First-principles data

crystal  space group  case  functional  remark  result
triclinic Pr2MoB2O9  P-1, #2  H at an interstitial site  r²SCAN with HSE06 band edges  further charges may be stable  zero-phonon line for hole capture in charge state -1 3.87 eV; relaxation energy for hole capture in charge state -1 3.03 eV
monoclinic LiLu2OsO6  P2_1/c, #14  -  r2SCAN  -  n(O 2p) per atom summed over filled states 4.9; occupied O 2p band centre relative to the VBM -3.77 eV
tetragonal AuInSe2  P-42_1m, #113  -  r2SCAN  -  conduction band edge slope dE_c/dT at room temperature with fixed lattice parameters -0.50 meV/K; zero-point renormalization of the conduction band minimum at fixed lattice parameters -40 meV; CBM renormalization at room temperature without thermal expansion -166 meV
antiperovskite Ho3AlC  -  -  r2SCAN  -  ωp 0.79 eV; Fermi-surface rms average of vF 2.38 ×10⁵ m/s; ρ·λ 205 ×10⁻¹⁶ Ω m²
trigonal CaCl2F12  P-3, #147  -  r2SCAN  -  mean atomic volume 14.9 Å^3/atom
hexagonal Mg3Cu4Ge2  P-62m, #189  -  r2SCAN  metallic, and in good metals electrons carry most of the heat  ratio of bulk to shear moduli (K/G) 2.68; longitudinal wave velocity 4.91 km s⁻¹; vt 2.45 km s⁻¹; average sound speed v_avg 2.75 km s⁻¹; Debye temperature 329 K; minimum phonon thermal conductivity 0.88 W/(m K)
tetragonal PdPt4S5  P4_2/mmc, #131  (001) facet  r2SCAN  -  γ_surf 0.93 J m⁻²
monoclinic C12H10MnN4O10  C2/c, #15  -  r²SCAN+SOC  -  magnetocrystalline anisotropy constant 0.025 MJ/m³; magnetocrystalline anisotropy energy 0.053 meV per magnetic atom